Calculated properties

According to r2SCAN, Ba5Bi2O10 (space group Cc) has an elastic constant (C46) of 1.6 GPa.
At the r2SCAN level, 15R-SiC (space group R3m) shows an elastic constant (C11) of 525 GPa, an elastic constant (C12) of 109 GPa, an elastic constant (C13) of 51.4 GPa, an elastic constant (C33) of 575 GPa, an elastic constant (C44) of 174 GPa and an elastic constant (C14) of 11.0 GPa.
At the r2SCAN level, Ti4CuO2 (space group Cmcm) shows an elastic constant (C44) of 91.4 GPa, an elastic constant (C55) of 112 GPa and an elastic constant (C66) of 130 GPa.
At the r2SCAN level, Ti6Ir5Pd (space group C2/m) shows an elastic constant (C11) of 375 GPa, an elastic constant (C12) of 142 GPa, an elastic constant (C13) of 176 GPa, an elastic constant (C22) of 356 GPa, an elastic constant (C23) of 166 GPa and an elastic constant (C33) of 350 GPa.
At the r2SCAN level, WRu3Si2 (space group P4/mmm) shows an elastic constant (C11) of 568 GPa, an elastic constant (C12) of 140 GPa, an elastic constant (C13) of 203 GPa, an elastic constant (C33) of 495 GPa, an elastic constant (C44) of 125 GPa and an elastic constant (C66) of 123 GPa.
According to r²SCAN+rVV10, Sr2CaMgSe4 (space group P2/m) has an elastic constant (C11) of 95.0 GPa, an elastic constant (C12) of 30.2 GPa, an elastic constant (C13) of 33.0 GPa, an elastic constant (C22) of 91.8 GPa, an elastic constant (C23) of 35.2 GPa and an elastic constant (C33) of 88.9 GPa.
At the r2SCAN level, La4IrIn3 (space group P4/mmm) shows an elastic constant (C11) of 72.5 GPa, an elastic constant (C12) of 35.6 GPa, an elastic constant (C13) of 50.8 GPa, an elastic constant (C33) of 80.8 GPa, an elastic constant (C44) of 23.5 GPa and an elastic constant (C66) of 27.7 GPa.
According to r2SCAN, Mn5C2 (space group C2/c) has an elastic constant (C11) of 226 GPa, an elastic constant (C12) of 73.8 GPa, an elastic constant (C13) of 71.3 GPa, an elastic constant (C22) of 269 GPa, an elastic constant (C23) of 79.3 GPa and an elastic constant (C33) of 320 GPa.
According to r2SCAN, Mn5SiB2 (space group I4/mcm) has an elastic constant (C11) of 353 GPa, an elastic constant (C12) of 85.2 GPa, an elastic constant (C13) of 93.0 GPa, an elastic constant (C33) of 245 GPa, an elastic constant (C44) of 161 GPa and an elastic constant (C66) of 140 GPa.
According to r2SCAN, HfNb3 (space group Immm) has an elastic constant (C44) of 47.3 GPa, an elastic constant (C55) of 24.2 GPa and an elastic constant (C66) of 45.1 GPa.
At the r2SCAN level, Ta4AuC2S (space group P-6m2) shows an elastic constant (C11) of 363 GPa, an elastic constant (C12) of 111 GPa, an elastic constant (C13) of 178 GPa, an elastic constant (C33) of 366 GPa and an elastic constant (C44) of 116 GPa.
According to r²SCAN+U, Fe7(PO4)6 (space group P-1) has an elastic constant (C44) of 52.7 GPa, an elastic constant (C55) of 54.7 GPa, an elastic constant (C66) of 52.7 GPa, an elastic constant (C14) of -9.9 GPa, an elastic constant (C15) of -10.6 GPa and an elastic constant (C16) of -1.2 GPa.
At the r2SCAN level, MgGa2SnO6 (space group R3) shows an elastic constant (C15) of -1.1 GPa.
According to r²SCAN+U, Na4FeO4 (space group P-1) has an elastic constant (C45) of -6.4 GPa, an elastic constant (C46) of -3.9 GPa and an elastic constant (C56) of -0.8 GPa.
According to r2SCAN, MnCrNbTe4 (space group Cm) has an elastic constant (C46) of 4.9 GPa.
At the r2SCAN level, RbScHBP2O9 (space group P-1) shows an elastic constant (C11) of 120 GPa, an elastic constant (C12) of 35.7 GPa, an elastic constant (C13) of 39.4 GPa, an elastic constant (C22) of 83.7 GPa, an elastic constant (C23) of 53.8 GPa and an elastic constant (C33) of 106 GPa.
According to r²SCAN+rVV10, Y5GeSe5 (space group C2/m) has an elastic constant (C11) of 126 GPa, an elastic constant (C12) of 21.7 GPa, an elastic constant (C13) of 38.3 GPa, an elastic constant (C22) of 180 GPa, an elastic constant (C23) of 22.1 GPa and an elastic constant (C33) of 136 GPa.
At the r2SCAN level, Ba3Si2B6O16 (space group P-1) shows an elastic constant (C24) of 1.9 GPa, an elastic constant (C25) of 3.2 GPa, an elastic constant (C26) of 7.9 GPa, an elastic constant (C34) of 6.0 GPa, an elastic constant (C35) of 1.9 GPa and an elastic constant (C36) of -12.4 GPa.
According to r2SCAN, Pt6ZnGa (space group P4/mmm) has an elastic constant (C11) of 314 GPa, an elastic constant (C12) of 201 GPa, an elastic constant (C13) of 200 GPa, an elastic constant (C33) of 313 GPa, an elastic constant (C44) of 102 GPa and an elastic constant (C66) of 102 GPa.
According to r2SCAN, Ti6CuGa5 (space group Cmmm) has an elastic constant (C11) of 186 GPa, an elastic constant (C12) of 83.5 GPa, an elastic constant (C13) of 101 GPa, an elastic constant (C22) of 188 GPa, an elastic constant (C23) of 105 GPa and an elastic constant (C33) of 173 GPa.
At the r2SCAN level, YOsB4 (space group Pbam) shows an elastic constant (C11) of 520 GPa, an elastic constant (C12) of 110 GPa, an elastic constant (C13) of 116 GPa, an elastic constant (C22) of 518 GPa, an elastic constant (C23) of 117 GPa and an elastic constant (C33) of 474 GPa.
At the r2SCAN level, ScMo6S8 (space group P1) shows an elastic constant (C24) of 12.4 GPa, an elastic constant (C25) of 11.9 GPa, an elastic constant (C34) of 14.0 GPa, an elastic constant (C35) of 6.7 GPa and an elastic constant (C36) of 11.9 GPa.
At the r²SCAN+rVV10 level, La6BiAs3Te2 (space group C2/m) shows an elastic constant (C44) of 66.6 GPa, an elastic constant (C55) of 30.9 GPa, an elastic constant (C66) of 26.2 GPa, an elastic constant (C15) of 18.9 GPa, an elastic constant (C25) of -10.8 GPa and an elastic constant (C35) of -8.6 GPa.
According to r²SCAN+rVV10, C16H36Ag2N4O5 (space group C2) has an elastic constant (C46) of 0.6 GPa.